Calculated properties

Boltzmann transport at a constant relaxation time (r²SCAN's bands fitted to HSE06's, with spin-orbit coupling) predicts that ordered Mg$_{0.5}$Hg$_{0.5}$O in No. 166 (temperature: 300, bands: hse06, doping: 19) has an n-type Seebeck coefficient S (10¹⁹ cm⁻³, 300 K, CRTA) of -374 μV K⁻¹, an electron inertial (conductivity) effective mass at 300 K for n = 10¹⁹ cm⁻³ of 0.45 mₑ, a complexity factor at 300 K under 10¹⁹ cm⁻³ electron doping of 8.3, a (S²σ)_max for electron doping (CRTA, τ = 10 fs, T = 300 K) of 21.2 μW/(cm K²), a (S²σ)_max for electron doping along the highest-PF axis (CRTA, τ = 10 fs, T = 300 K) of 29.0 μW/(cm K²) and an n-type power factor anisotropy at 300 K (best-axis peak over worst-axis value at the same doping) of 5.2.
Boltzmann transport at a constant relaxation time (r²SCAN's bands fitted to HSE06's, with spin-orbit coupling) gives gamma-PdCl2 in P21/c (temperature: 300, bands: hse06, doping: 19) an n-type Seebeck coefficient S (10¹⁹ cm⁻³, 300 K, CRTA) of -328 μV K⁻¹, an electron inertial (conductivity) effective mass at 300 K for n = 10¹⁹ cm⁻³ of 0.75 mₑ, a complexity factor at 300 K under 10¹⁹ cm⁻³ electron doping of 2.2, a (S²σ)_max for electron doping (CRTA, τ = 10 fs, T = 300 K) of 8.0 μW/(cm K²), a (S²σ)_max for electron doping along the highest-PF axis (CRTA, τ = 10 fs, T = 300 K) of 12.9 μW/(cm K²) and an n-type power factor anisotropy at 300 K (best-axis peak over worst-axis value at the same doping) of 3.0.